an optimally tuned hybrid (PBE-based, with a spin-orbit correction) predicts that Hg3V2O6 (space group #14) has an offset of the lowest direct gap above the band gap, calculated with the optimally tuned hybrid of 0.10 eV.

an optimally tuned hybrid (PBE-based, with a spin-orbit correction) predicts that CsBiF6 (space group #148) has an offset of the lowest direct gap above the band gap, calculated with the optimally tuned hybrid of 0.28 eV.

an optimally tuned hybrid (PBE-based) predicts that Sc2Ti2O7 (space group #12) has an offset of the lowest direct gap above the band gap, calculated with the optimally tuned hybrid of 0.14 eV, a short-range HFX fraction αSR (tuned) of 24.8 % and a spread Ω of the Wannier function used in the optimal tuning of 1.07 Å².

an optimally tuned hybrid (PBE-based, with a spin-orbit correction) gives Mg2Cd3S5 (space group #44) an offset of the lowest direct gap above the band gap, calculated with the optimally tuned hybrid of 0.00 eV.

an optimally tuned hybrid (PBE-based, with a spin-orbit correction) gives GaSiTe (space group R-3m) an offset of the lowest direct gap above the band gap, calculated with the optimally tuned hybrid of 0.34 eV.